1. TiPdAuGa [F-43m]: r2SCAN DOS at E_F with SOC 0.53 per eV per atom
2. ScPtCuAu [I-4m2]: r2SCAN DOS at E_F with SOC 0.37 per eV per atom